{"compound": "Ba4Sn3GeO12", "space_group": "P1", "method": "SevenNet-0+D3(BJ) (machine-learned potential)", "remark": "doubtful: the cell and its end members may not have kept one structure", "E_mix (ref. BaGeO₃ and BaSnO₃, both P212121) [meV per atom]": 13.10}